With r2SCAN, we obtain for BiGa$_2$Al(BO$_3$)$_4$ (C2) a root-mean-square displacement of Bi along one axis at 0 K of 0.031 Å, a root-mean-square displacement of Ga along one axis at 0 K of 0.035 Å, a root-mean-square displacement of Al along one axis at 0 K of 0.043 Å, a root-mean-square displacement of B along one axis at 0 K of 0.050 Å and a root-mean-square displacement of O along one axis at 0 K of 0.054 Å.
Calculations on SrZnSb (C2/m) with r2SCAN+rVV10 yield a root-mean-square displacement of Sr along one axis at 0 K of 0.045 Å, a root-mean-square displacement of Zn along one axis at 0 K of 0.050 Å and a root-mean-square displacement of Sb along one axis at 0 K of 0.040 Å.
Calculations on Tb$_2$Sn$_2$O$_7$ (Fd$\bar{3}$m) with r2SCAN yield a root-mean-square displacement of Tb along one axis at 0 K of 0.032 Å, a root-mean-square displacement of Sn along one axis at 0 K of 0.028 Å and a root-mean-square displacement of O along one axis at 0 K of 0.054 Å.
With r2SCAN, we obtain for Fe$_2$Co$_3$ (I4/mmm) a root-mean-square displacement of Fe along one axis at 0 K of 0.037 Å and a root-mean-square displacement of Co along one axis at 0 K of 0.037 Å.
Calculations on BaNd$_2$Sc$_2$O$_7$ (P4$_2$/mnm) with r2SCAN yield a root-mean-square displacement of Ba along one axis at 0 K of 0.037 Å, a root-mean-square displacement of Nd along one axis at 0 K of 0.031 Å, a root-mean-square displacement of Sc along one axis at 0 K of 0.039 Å and a root-mean-square displacement of O along one axis at 0 K of 0.059 Å.
Calculations on Cs$_3$Sr$_2$PaS$_6$ (C2/m) with r2SCAN+rVV10 yield a root-mean-square displacement of Cs along one axis at 0 K of 0.048 Å, a root-mean-square displacement of Sr along one axis at 0 K of 0.044 Å, a root-mean-square displacement of Pa along one axis at 0 K of 0.030 Å and a root-mean-square displacement of S along one axis at 0 K of 0.055 Å.
Calculations on Bi2W3O10(TeO3)2 (C2/c) with r2SCAN yield a root-mean-square displacement of Bi along one axis at 0 K of 0.033 Å, a root-mean-square displacement of W along one axis at 0 K of 0.028 Å, a root-mean-square displacement of Te along one axis at 0 K of 0.035 Å and a root-mean-square displacement of O along one axis at 0 K of 0.060 Å.
Calculations on Y3RuO7 (Amm2) with r2SCAN yield a root-mean-square displacement of Y along one axis at 0 K of 0.037 Å, a root-mean-square displacement of Ru along one axis at 0 K of 0.030 Å and a root-mean-square displacement of O along one axis at 0 K of 0.058 Å.
Calculations on MgF$_2$ (Pbcn) with r2SCAN yield a root-mean-square displacement of Mg along one axis at 0 K of 0.050 Å and a root-mean-square displacement of F along one axis at 0 K of 0.058 Å.
With r2SCAN, we obtain for V3N2 (R-3c) a root-mean-square displacement of V along one axis at 0 K of 0.037 Å and a root-mean-square displacement of N along one axis at 0 K of 0.049 Å.
With r2SCAN+U, we obtain for Ba3CoScO6 (R-3c) a root-mean-square displacement of Ba along one axis at 0 K of 0.035 Å, a root-mean-square displacement of Co along one axis at 0 K of 0.035 Å, a root-mean-square displacement of Sc along one axis at 0 K of 0.039 Å and a root-mean-square displacement of O along one axis at 0 K of 0.057 Å.
With r2SCAN+U, we obtain for BaNiMo2O8 (R-3) a root-mean-square displacement of Ba along one axis at 0 K of 0.044 Å, a root-mean-square displacement of Ni along one axis at 0 K of 0.042 Å, a root-mean-square displacement of Mo along one axis at 0 K of 0.036 Å and a root-mean-square displacement of O along one axis at 0 K of 0.063 Å.
With r2SCAN+rVV10, we obtain for NbSe$_2$Cl$_2$ (P$\bar{1}$) a root-mean-square displacement of Nb along one axis at 0 K of 0.035 Å, a root-mean-square displacement of Se along one axis at 0 K of 0.044 Å and a root-mean-square displacement of Cl along one axis at 0 K of 0.054 Å.
Calculations on L12 Ag$_3$In with r2SCAN yield a root-mean-square displacement of Ag along one axis at 0 K of 0.044 Å and a root-mean-square displacement of In along one axis at 0 K of 0.041 Å.
With r2SCAN, we obtain for ThSi2-type YSi$_2$ a root-mean-square displacement of Y along one axis at 0 K of 0.043 Å and a root-mean-square displacement of Si along one axis at 0 K of 0.054 Å.
With r2SCAN, we obtain for BaMg2(AsO4)2 (R-3) a root-mean-square displacement of Ba along one axis at 0 K of 0.042 Å, a root-mean-square displacement of Mg along one axis at 0 K of 0.050 Å, a root-mean-square displacement of As along one axis at 0 K of 0.034 Å and a root-mean-square displacement of O along one axis at 0 K of 0.057 Å.